DFT results

| formula | space group | functional | result | experimental value |
|---|---|---|---|---|
| Cu2ZnSiSe4 | Pmn21 | r2SCAN | energy offset between the first and second valence bands 0.15 eV | - |
| film of Si₃Ge (110) [diamond structure (100)] on NaH (100) | - | r2SCAN+rVV10 | ideal work of separation 0.95 J/m²; shortest interatomic distance across the interface 1.58 Å; interface dipole potential step ΔV 2.86 eV | - |
| hexagonal AlN | P6₁22 | r2SCAN | formation enthalpy -0.89 eV/atom | AlN (hexagonal, P63mc): formation enthalpy -318.6 kJ/mol |
| VC (001) covered by W (110) | - | r2SCAN+rVV10 | ideal work of separation 4.37 J/m²; min(W_sep, 2γ_metal) 4.37 J/m²; wetting angle θ 83 degrees; separation between the metal and substrate slabs 1.47 Å | - |
| Ti3Pt2PdIn2Al | Amm2 | PBEsol+DMFT | max. long-lived d moment (PM state) 0.345 μB; largest instantaneous d-shell magnetic moment 1.648 μB; quasiparticle mass enhancement factor m*/m_b 1.363 | - |
| monoclinic N₅Ti₆ | C2/m | r2SCAN | bare intraband plasma frequency ħω_p 3.40 eV; minimum unscreened ħω_p over polarizations 3.18 eV; lowest bulk plasmon energy 12.46 eV; Q_LSP (−ε′/ε″) at 633 nm 0.74; solar absorptance α_s (opaque) 33 %; T_vis of a 10 nm film 25 % | - |
| cubic Ge₇Ru₁₆V₈Zn | Fm-3m | r2SCAN | net magnetic moment μ 0.19 μ_B/atom | - |
| LiRhF5 | C2/c | r2SCAN | Rh–F nearest-neighbor distance 1.88 Å; Li–F nearest-neighbor distance 1.90 Å | - |